With r2SCAN shifted to the HSE06 gap, we obtain for Zn₄FeSe₅ [R3m] a refractive index n (λ → ∞) of 2.34, an optical permittivity ε_opt of 5.49, a n(589 nm) of 2.46, a double refraction at long wavelengths of 0.038, an optical birefringence at 589 nm of 0.068 and an absorption threshold for vertical transitions at α = 1 μm⁻¹ of 2.69 eV. Calculations on Ag₃Au₇Sn₂ [P2/m] with r2SCAN meta-GGA yield a mean imaginary dielectric constant ε₂ due to interband transitions at wavelengths of 800 to 2500 nm of 44. With r2SCAN meta-GGA, we obtain for HgMo₆S₈ [R-3] a plasma frequency ωp of 1.70 eV, an RMS Fermi velocity of 1.99 ×10⁵ m/s, a figure of merit ρ0λ of 35.0 ×10⁻¹⁶ Ω m², a lowest free-carrier plasma energy of 1.68 eV, a highest plasma frequency ωp in any direction of 1.74 eV and a best-axis ρλ of 34.9 ×10⁻¹⁶ Ω m². Calculations on La2FeO4 [I4/mmm] with PBEsol+DMFT yield a largest paramagnetic-state d-shell local moment at long times of 3.677 Bohr magnetons and a max. instantaneous d moment of 3.730 Bohr magnetons.